Computed values

## TiNiZn intermetallic in Cmcm, no. 63
r²SCAN results
nearest neighbours (Ti–Ni): 2.48 Å
nearest neighbours (Zn–Zn): 2.49 Å

## Zr2TiN (zirconium titanium nitride) in Immm, no. 71
r²SCAN results
nearest neighbours (Ti–N): 2.04 Å
nearest neighbours (Zr–N): 2.26 Å

## HfSnF6 (hafnium tin fluoride) in P2/c, no. 13
r²SCAN+rVV10 results
nearest neighbours (Hf–F): 2.03 Å
nearest neighbours (Sn–F): 2.18 Å

## CaZn2 in P63/mmc
r²SCAN results
nearest neighbours (Zn–Zn): 2.71 Å
nearest neighbours (Ca–Zn): 3.15 Å

## EuRhF6 (europium rhodium fluoride) in P-1, no. 2
r²SCAN results
nearest neighbours (Rh–F): 1.96 Å
nearest neighbours (Eu–F): 2.26 Å

## Sc12Co6Ag intermetallic in Im-3, no. 204
r²SCAN results
nearest neighbours (Co–Co): 2.14 Å
nearest neighbours (Sc–Co): 2.46 Å
nearest neighbours (Sc–Ag): 3.18 Å

## EuPuN2 (europium plutonium nitride) in R-3m, no. 166
r²SCAN results
nearest neighbours (Pu–N): 2.41 Å
nearest neighbours (Eu–N): 2.61 Å

## LaPd3Ge2 (lanthanum palladium germanide) in C2/m, no. 12
r²SCAN results
nearest neighbours (Pd–Ge): 2.44 Å
nearest neighbours (La–Ge): 3.16 Å
nearest neighbours (La–Pd): 3.19 Å

## CsCuF3 in I4/mcm
r²SCAN results
nearest neighbours (Cu–F): 1.85 Å
nearest neighbours (Cs–F): 3.04 Å

## Mg7InSn2 intermetallic in I4/mmm, no. 139
r²SCAN results
nearest neighbours (Mg–Sn): 2.94 Å
nearest neighbours (Mg–In): 3.05 Å
nearest neighbours (Mg–Mg): 3.05 Å

## CsGeBrF2 in P21/m
r²SCAN+rVV10 results
nearest neighbours (Ge–F): 1.83 Å
nearest neighbours (Ge–Br): 2.59 Å
nearest neighbours (Cs–F): 3.02 Å

## Y5Cu4Zn in P4/mmm
r²SCAN results
nearest neighbours (Y–Cu): 2.99 Å
nearest neighbours (Y–Zn): 3.07 Å

## Mg2Zn5 intermetallic in Ibam, no. 72
r²SCAN results
nearest neighbours (Zn–Zn): 2.53 Å
nearest neighbours (Mg–Zn): 2.78 Å

## MnAl2Si (manganese aluminum silicide) in P6_3/mmc, no. 194
r²SCAN results
nearest neighbours (Mn–Si): 2.30 Å
nearest neighbours (Mn–Al): 2.62 Å

## YMg6Ni6 intermetallic in Immm, no. 71
r²SCAN results
nearest neighbours (Ni–Ni): 2.54 Å
nearest neighbours (Mg–Ni): 2.58 Å
nearest neighbours (Y–Mg): 2.91 Å

## Sr6Ag5Sn in Cmmm
r²SCAN results
nearest neighbours (Sr–Ag): 3.38 Å
nearest neighbours (Sr–Sn): 3.40 Å